* intermetallic La₇Pt₁₆ (space group I4̄2m, No. 121): r2SCAN ⟨q_Bader⟩(La) 1.62 e, ⟨q_Bader⟩(Pt) -0.71 e
* Rb₂NaTl₃I₆ (rubidium sodium thallium iodide) (space group C2/m, No. 12): r²SCAN+rVV10 ⟨q_Bader⟩(Rb) 0.81 e, ⟨q_Bader⟩(Na) 0.88 e, ⟨q_Bader⟩(Tl) 0.60 e, ⟨q_Bader⟩(I) -0.72 e
* Na6H5Cl (space group C2/m): r2SCAN ⟨q_Bader⟩(Na) 0.84 e, ⟨q_Bader⟩(H) -0.82 e, ⟨q_Bader⟩(Cl) -0.92 e
* CuHgI₃ (copper mercury iodide) (space group C2/m, No. 12): r²SCAN+rVV10 ⟨q_Bader⟩(Cu) 0.38 e, ⟨q_Bader⟩(Hg) 0.42 e, ⟨q_Bader⟩(I) -0.27 e
* intermetallic LaCuAg (space group C2/m, No. 12): r2SCAN ⟨q_Bader⟩(La) 1.39 e, ⟨q_Bader⟩(Cu) -0.62 e, ⟨q_Bader⟩(Ag) -0.77 e
* intermetallic Ta₃VMo₈ (space group Immm, No. 71): r2SCAN ⟨q_Bader⟩(Ta) 0.55 e, ⟨q_Bader⟩(V) 0.75 e, ⟨q_Bader⟩(Mo) -0.30 e
* Y₅PdTe₄ (yttrium palladium telluride) (space group I4/m, No. 87): r²SCAN+rVV10 ⟨q_Bader⟩(Y) 1.68 e, ⟨q_Bader⟩(Pd) -2.44 e, ⟨q_Bader⟩(Te) -1.49 e
* LaNi₉Ge₂ (lanthanum nickel germanide) (space group I4₁/amd, No. 141): r2SCAN ⟨q_Bader⟩(La) 1.56 e, ⟨q_Bader⟩(Ni) -0.19 e, ⟨q_Bader⟩(Ge) 0.07 e
* BaSi (space group Pnma): r2SCAN ⟨q_Bader⟩(Ba) 1.11 e, ⟨q_Bader⟩(Si) -1.11 e
* MgZr₃N (magnesium zirconium nitride) (space group Pmmm, No. 47): r2SCAN ⟨q_Bader⟩(Mg) 1.14 e, ⟨q_Bader⟩(Zr) 0.39 e, ⟨q_Bader⟩(N) -2.29 e
* Sr₂GaWO₆ (strontium gallium tungsten oxide) (space group P2₁/c, No. 14): r²SCAN+U ⟨q_Bader⟩(Sr) 1.63 e, ⟨q_Bader⟩(Ga) 2.05 e, ⟨q_Bader⟩(W) 2.83 e, ⟨q_Bader⟩(O) -1.36 e
* Cs3Pb2MgF9 (space group P-3m1): r2SCAN ⟨q_Bader⟩(Cs) 0.91 e, ⟨q_Bader⟩(Pb) 1.57 e, ⟨q_Bader⟩(Mg) 1.79 e, ⟨q_Bader⟩(F) -0.85 e